DFT results

At the DFT-LDA level, HoAgO2 (R-3m, no. 166) (remark: not the ground state) shows a net magnetic moment of 4.00 μB per formula unit.